First-principles data

Calculations on triclinic MgCd₇Te₁₆ in P-1 with derived from AMSET without the carriers' screening of phonons (r2SCAN's bands fitted to HSE06's, with spin-orbit coupling), and from the phonons' Boltzmann equation (r2SCAN+rVV10) yield a peak n-type ZT at 900 K with the lattice thermal conductivity scaled from 300 K of 1.88.